Simulation summary

compound	space group	method	result
Li10Sc3TeI17	I-4c2	r2SCAN	cell volume V (124 atoms) 3933 Å³
Nb3W3Ge2Si	P-62m, No. 189	HSE06	volume of the unit cell 140.5 Å³; number of atoms in the cell 9; volume per atom 15.61 Å³
SrZrO3	Imma, No. 74	rigid-ion Morse (force field)	volume of the unit cell 282.0 Å³; number of atoms in the cell 20
In3Bi2SbS6	Cm, No. 8	r2SCAN+rVV10+SOC	volume of the unit cell (Z = 2) 635.5 Å³; volume per atom 26.48 Å³
gray antimony (Sb)	-	PBE	cell volume (hexagonal axes) 190.8 Å³; number of atoms in the cell 6
Nb2MoZn	P4/mmm, No. 123	MACE-MPA-0 (machine-learned potential)	cell volume V (4 atoms) 66.12 Å³
NH4SiH2Cl	P-1, No. 2	r2SCAN+rVV10	conventional cell volume (Z = 2) 195.1 Å³
NaCaB5O6(OH)6·5H2O	P-1	r2SCAN+D3	unit cell volume (Z = 2) 657.6 Å³
CuAl3As2Te2	P-4m2, No. 115	HSE06	unit-cell volume 201.3 Å³; number of formula units Z 1
ordered Si0.5Ge0.5C	P-4m2, No. 115	LDA	cell volume V 43.80 Å³; number of atoms in the cell 4
Pd2Te	P63/mmc, No. 194	PET-OMat-S (machine-learned potential)	volume of the conventional unit cell 119.3 Å³; number of formula units Z 2
ScBAl2N4	P-42m, No. 111	PET-OMat-S (machine-learned potential)	unit cell volume 82.22 Å³; number of formula units Z 1
Co3RhSi2	R-3m, No. 166	r2SCAN	volume of the conventional unit cell (hexagonal axes) 638.8 Å³; number of formula units Z 9; volume per atom 11.83 Å³
Cs2AgCuCl6	I4/mmm, No. 139	r2SCAN	volume of the unit cell 546.1 Å³; number of formula units Z 2
KTlS	P21/m	r2SCAN+rVV10	unit cell volume 184.0 Å³; number of formula units Z 2; volume per atom 30.67 Å³
Na6MgTi3Si2O8(PO4)4	P1, No. 1	r2SCAN+rVV10	cell volume (Z = 1) 475.6 Å³